Pnma NaMgF3(001) on R3c BiFeO3(11-20) by r2SCAN+rVV10 → ideal work of separation (W_sep) 1.73 J m-2, minimum atom–atom distance between film and substrate 1.99 angstrom, interfacial dipole -0.835 eV